Computed values

crystal; symmetry; method; result
tetragonal Ti4Ir; I4/m; MACE-MPA-0 (machine-learned potential); unit cell volume (10 atoms) 160.7 Å³
LaCoSi2O7; Cmme; PBE+U; unit cell volume (44 atoms) 510.8 Å³
trigonal Ca6SO2Cl6; P-31m; HSE06+D3; "unit cell volume 346.7 Å³; number of formula units Z 1"
Ru3Si2; P-6m2; LAK; "unit cell volume (5 atoms) 75.16 Å³; volume per atom 15.03 Å³"